First-principles data

r2SCAN predicts that SrNa<sub>2</sub>SiTe<sub>4</sub> in I222 (on the lattice of SrAg2SiTe4) has a mean distance to the nearest neighbour of 2.713 Å and a mean distance from the Na site to its 5 nearest neighbours of 3.121 Å.

r2SCAN+rVV10 gives a neutral Se vacancy (site 5 of 7) in Hf2Zr2SSe7 in P3m1 (48-atom cell) (remark: doubtful: the moment doesn't fit the electron count, so bands are partly filled on this k-mesh) a net spin moment of the cell of 1.132 μB and a largest spin moment on one atom of 0.133 μB.

r2SCAN gives Zn<sub>3</sub>Sb<sub>2</sub> in C2/m (-2.4% biaxial strain in the (010) plane) a density of states within about 0.2 eV of the Fermi level of 0.035 states/eV per atom, an energy relative to the unstrained cell of 8.871 meV/atom and a mean in-plane stress, positive in tension of -2.257 GPa.

r2SCAN+rVV10 with HSE06 band edges predicts that a Fe dopant on a Hf site in HfS<sub>2</sub> in R-3m has a transition level above valence band (+1/0) of 0.35 eV, a transition level below conduction band (+1/0) of 1.43 eV, a transition level above valence band (0/-1) of 0.62 eV, a transition level below conduction band (0/-1) of 1.15 eV, a transition level above valence band (-1/-2) of 1.56 eV and a transition level below conduction band (-1/-2) of 0.22 eV.

HSE06 gives N incorporated on the S sublattice (N_S) in tetragonal BiAl2S4 in P4/nnc, No. 126 a transition level above valence band (+1/-1) of 0.78 eV and a transition level below conduction band (+1/-1) of 2.60 eV.

r2SCAN gives Nb<sub>3</sub>Mo<sub>2</sub>Ru in P-3m1 a formation energy of -0.24 eV/atom.

r2SCAN gives Zn7V3O12(SO4)(OH)3 in P63mc an elastic constant (C11) of 155 GPa, an elastic constant (C12) of 86.9 GPa, an elastic constant (C13) of 68.7 GPa, an elastic constant (C33) of 163 GPa and an elastic constant (C44) of 24.1 GPa.

HSE06 gives monoclinic Tl3UF7 in Cm, No. 8 a computed least direct gap of 3.31 eV.

RPBE predicts that the (-121) facet of triclinic CePd7Au4 in P-1, No. 2 has a surface energy of 0.77 J/m2.

r2SCAN predicts that Y<sub>4</sub>RuAu in C2/c has a bulk modulus of 60 GPa.

r2SCAN+rVV10 predicts that La<sub>6</sub>ZnBi<sub>2</sub> in P-62m has a nearest neighbours (La–Zn) of 3.09 Å and a nearest neighbours (La–Bi) of 3.41 Å.

strained cells' stresses (r2SCAN+rVV10) predicts that NaBeAs in P63/mmc has a longitudinal modulus, as AMSET was given it of 101 GPa.